Simulation summary

tetragonal KNaIn2Si2 in P4mm by optB86b-vdW → unit cell volume 159.3 Å³, number of formula units Z 1
cubic TiSi5N8 in F-43m by WC → volume of the unit cell (56 atoms) 493.2 Å³
monoclinic AuAgSn2 in P2_1/m by PET-OMat-S (machine-learned potential) → unit cell volume 181.5 Å³, number of formula units Z 2
trigonal TaWS2Se2 in P-3m1 by r2SCAN+D3(BJ)-ATM → cell volume 242.0 Å³, number of formula units Z 2